According to r²SCAN, Cu$_{3}$Ni$_{3}$S$_{8}$ [R-3m] has a mean Bader charge (Cu) of 0.66 e, a mean Bader charge (Ni) of 0.77 e and a mean Bader charge (S) of -0.54 e.
At the r2SCAN+rVV10 level, H$_{4}$NO$_{8}$V$_{3}$ [P2$_{1}$/m] shows a mean Bader charge (N) of -1.15 e, a mean Bader charge (H) of 0.50 e, a mean Bader charge (V) of 2.29 e and a mean Bader charge (O) of -0.97 e.
At the r²SCAN level, PtSnTe [Pca2$_{1}$] shows a mean Bader charge (Pt) of -0.82 e, a mean Bader charge (Sn) of 0.86 e and a mean Bader charge (Te) of -0.04 e.
At the r²SCAN level, CaScPd2As2 [P63/mmc] shows a mean Bader charge (Ca) of 1.44 e, a mean Bader charge (Sc) of 1.64 e, a mean Bader charge (Pd) of -0.69 e and a mean Bader charge (As) of -0.85 e.
According to r2SCAN+U+rVV10, Br$_{3}$FeH$_{4}$N [P1] has a mean Bader charge (N) of -1.14 e, a mean Bader charge (H) of 0.49 e, a mean Bader charge (Fe) of 1.23 e and a mean Bader charge (Br) of -0.68 e.
At the r²SCAN level, Sr2Cu3Ga5 [Ibam] shows a mean Bader charge (Sr) of 1.36 e, a mean Bader charge (Cu) of -0.49 e and a mean Bader charge (Ga) of -0.25 e.
According to r²SCAN, Au$_{2}$MgRh [I4/mmm] has a mean Bader charge (Mg) of 1.64 e, a mean Bader charge (Rh) of -0.32 e and a mean Bader charge (Au) of -0.66 e.
According to r²SCAN, Pd14InSb [P4/mmm] has a mean Bader charge (Pd) of -0.12 e, a mean Bader charge (In) of 0.88 e and a mean Bader charge (Sb) of 0.73 e.